We ran PET-OMat-S (machine-learned potential) on monoclinic Mg₂NiAu₃Zn₁₀ (Cm) and found that its volume of the unit cell is 516.0 Å³ and its number of formula units Z is 2.